First-principles data

Task: estimate the r2SCAN+rVV10 result for a Sb2AsSe2(100) slab (C2/m) (terminated by Se over Sb and As).
Answer: specific surface energy 0.50 J/m^2

Q: What does r2SCAN+rVV10 give for a Ca3Ni2Ga9(010) slab (Immm) (no spin)?
A: The specific surface energy is 1.12 J/m^2.

Q: What does DFT-r2SCAN give for the (10-11) surface of Hf2ZnN (P63/mmc)?
A: The specific surface energy is 1.76 J/m^2.

Q: What does DFT-r2SCAN give for a Sr2HfGeO6(100) slab (Fm-3m)?
A: The specific surface energy is 1.30 J/m^2.

Q: What does r2SCAN+rVV10 give for a LiNdSe2(10-14) slab (R-3m)?
A: The specific surface energy is 0.54 J/m^2.

Task: estimate the DFT-r2SCAN result for a GdCd3(21-30) slab (P63/mmc).
Answer: specific surface energy 0.93 J/m^2

Q: What does DFT-r2SCAN give for a Cu11In9(110) slab (P2/m)?
A: The specific surface energy is 1.06 J/m^2.

Q: What does DFT-r2SCAN give for a GaSi3C3N(001) slab (Pm) (remark: may be polar)?
A: The specific surface energy is 2.46 J/m^2.

Task: estimate the r2SCAN+rVV10 result for a SrZnSb2(301) slab (Pnma).
Answer: specific surface energy 0.61 J/m^2

Task: estimate the DFT-r2SCAN result for a Heusler Co2FeSn(331) slab.
Answer: specific surface energy 1.90 J/m^2

Task: estimate the DFT-r2SCAN result for a CsSc2Si2Te2(01-11) slab (P-3m1).
Answer: specific surface energy 0.31 J/m^2

Q: What does r2SCAN+rVV10 give for an YSc2Te4(20-1) slab (C2/m) (terminated by Te over Sc)?
A: The specific surface energy is 0.38 J/m^2.

Task: estimate the DFT-r2SCAN result for the (001) surface of Cr5Ge3 (Cc).
Answer: specific surface energy 1.10 J/m^2

Task: estimate the DFT-r2SCAN result for a C40 tantalum digermanide(11-21) slab (terminated by TaGe2 over TaGe2 and TaGe2).
Answer: specific surface energy 1.47 J/m^2

Task: estimate the RPBE result for a (321)-oriented surface of dinickel boride (Ni2B) (I4/mcm) (no spin).
Answer: specific surface energy 2.00 J/m^2

Task: estimate the DFT-r2SCAN result for a (10-12)-oriented surface of strontium digallide (SrGa2) (P6/mmm).
Answer: specific surface energy 1.00 J/m^2

Q: What does DFT-r2SCAN give for the (131) surface of PbHg2F6 (Cmce)?
A: The specific surface energy is 0.24 J/m^2.

Q: What does DFT-PBEsol give for a trigonal Na3InCl6(0001) slab (12.4 Å film)?
A: The specific surface energy is 0.09 J/m^2.

Task: estimate the MACE-MPA-0 (machine-learned potential) result for the (100) surface of Pt7ZnSi2 (I4/mmm) (5.9 Å film).
Answer: specific surface energy 1.66 J/m^2

Q: What does DFT-r2SCAN give for the (010) surface of Ca2Pd2Bi (C2/c) (5.6 Å film)?
A: The specific surface energy is 0.77 J/m^2.

Task: estimate the DFT-HSE06 result for a Pb3SnS4(010) slab (C2/m) (10.4 Å film) (remark: doubtful: it includes the strain energy of another functional's geometry).
Answer: specific surface energy 0.44 J/m^2

Q: What does DFT-r2SCAN give for the (110) surface of LiVN2 (I-42d)?
A: The specific surface energy is 1.82 J/m^2.

Task: estimate the DFT-r2SCAN result for a PdAlSn(100) slab (F-43m).
Answer: specific surface energy 1.12 J/m^2

Q: What does r2SCAN+rVV10 give for a half-Heusler lanthanum platinum bismuthide(310) slab (F-43m)?
A: The specific surface energy is 1.15 J/m^2.